Computed values

## GaCr3HfSe8 (R3m)
HSE06 results
ion-clamped dielectric constant: 8.78
refractive index n: 2.96
birefringence: 0.087
optical reflectivity at photon energies below Eg: 0.245
electronic contribution to the polarizability: 50.6 Å³ per formula unit

## film of rhombohedral Pt3Te4 (0001) on orthorhombic BaCu2S2 (101)
r2SCAN+rVV10 with HSE06 band edges results
remark: this method failed a lab check: a barrier's change between two metals on one substrate
n-type SBH: 1.48 eV
p-type SBH: 0.547 eV